First-principles data

With r2SCAN, we obtain for rhombohedral RbK2SbF6 [R3, No. 146] an energy above the convex hull of 48 meV per atom, a crystal binding energy relative to isolated atoms of 3.83 eV/atom, a calculated density of 3.44 g/cc and a ΔE_f with SOC of -2.796 eV/atom.
With r2SCAN+rVV10, we obtain for orthorhombic Au4AtCl3 [Cmm2, No. 35] an energy above the convex hull of 50 meV per atom, a calculated density of 8.64 g/cc and a ΔE_f with SOC of -0.157 eV/atom.
Calculations on monoclinic LaP5O14 [P21/c, No. 14] with r2SCAN yield an energy above the convex hull of 0.0 meV per atom, a crystal binding energy relative to isolated atoms of 5.58 eV/atom and a calculated density of 3.23 g/cc.
Calculations on Cu2MgTiS4 [I-42m] with r2SCAN yield an energy above the convex hull of 45 meV per atom, a crystal binding energy relative to isolated atoms of 4.32 eV/atom and a calculated density of 3.47 g/cc.